Calculated properties

With PET-OMat-S (machine-learned potential), we obtain for orthorhombic NiWSi4 in F222 a conventional cell volume of 321.1 Å³, a number of atoms in the cell of 24 and a volume per atom of 13.38 Å³.

Calculations on monoclinic Hf3ZrGaSi in C2 with HISS yield a volume of the conventional unit cell (12 atoms) of 232.3 Å³.